DFT results

Calculations on tetragonal Ta2CuZn in No. 99 with r²SCAN yield a density of electronic states at εF of 0.61 per eV per atom.

Calculations on hexagonal YPt4Ga6 in No. 187 with r²SCAN yield a density of electronic states at εF of 0.35 per eV per atom.

With GGA-PBEsol, we obtain for orthorhombic CoFe5 in No. 38 (+0.8% [100] uniaxial strain) (remark: doubtful) a cell length a of 3.896 Å, a lattice parameter b of 2.418 Å, a lattice constant c of 12.67 Å, a density ρ of 9.406 g/cm³, a mean distance to the closest neighbouring atom of 2.395 Å and a shortest Co nearest-neighbour distance of 2.401 Å.

Calculations on monoclinic RbLiScF5 in No. 15 with r²SCAN yield an electric field gradient Vzz at Rb of 6.21 ×10²¹ V/m², an electric field gradient asymmetry η at the rubidium nucleus of 0.08, an unsigned quadrupole coupling constant (QCC) of Rb of 20.1 MHz, a Rb NQR frequency ν_NQR (highest line) of 10.0 MHz, an electric field gradient Vzz at Li of -0.019 ×10²¹ V/m² and an electric field gradient asymmetry η at the lithium nucleus of 0.90.

With r2SCAN+rVV10, we obtain for triclinic AuSb2F12 in No. 2 an elastic tensor component C44 of 11.5 GPa, an elastic tensor component C55 of 15.3 GPa, an elastic tensor component C66 of 5.3 GPa, an elastic tensor component C14 of -2.3 GPa, an elastic tensor component C15 of -2.1 GPa and an elastic tensor component C16 of -1.6 GPa.

With r2SCAN with spin–orbit coupling, we obtain for orthorhombic KGeON in No. 29 a VB spin splitting of 4 meV and a spin-splitting energy ΔE (CB) of 0.00 meV.

Calculations on LiMg6CrO8 in P4/mmm with HSE yield a highest magnetic moment on any atom of 2.47 μB, a magnetization of 0.00 T and a magnetic energy difference ΔE = E_other − EFM (lowest-energy other order) of -47 meV per magnetic atom.

Calculations on rhombohedral ZnCoTi(PO4)3 in No. 161 (for T = 300 K) with r2SCAN+U yield a 50% thermal conductivity accumulation frequency of 57 1/cm and a 90% thermal conductivity accumulation frequency of 233 1/cm.

With r²SCAN, we obtain for hexagonal CaMgPt in No. 189 (remark: metallic, and in good metals electrons carry most of the heat) a bulk modulus divided by modulus of rigidity of 2.09, a speed of longitudinal sound waves of 4.10 km s⁻¹, a sound velocity vT (shear mode) of 2.21 km s⁻¹, an average sound velocity of 2.47 km s⁻¹, a ΘD of 264 K and an amorphous limit of the lattice thermal conductivity of 0.61 W/(m·K).

Calculations on trigonal Si3C in No. 156 (at p = 6 GPa) with GGA-PBEsol (remark: doubtful: the cell's symmetry or starting geometry may have kept it from a lower structure) yield a cell volume per atom of 14 Å3/atom.

With r²SCAN, we obtain for monoclinic PbCuF5 in No. 15 an energy above the ground-state hull of 55 meV atom⁻¹, an E_coh per atom of 3.64 eV atom⁻¹, a density ρ of 5.65 g/cm³ and a formation energy with SOC of -1.997 eV atom⁻¹.

Calculations on triclinic C8H14NO7V in No. 2 with r2SCAN+rVV10 yield a ⟨q_Bader⟩(N) of -1.06 e, a ⟨q_Bader⟩(H) of 0.09 e, a ⟨q_Bader⟩(V) of 2.27 e, a ⟨q_Bader⟩(C) of 0.68 e and a ⟨q_Bader⟩(O) of -1.13 e.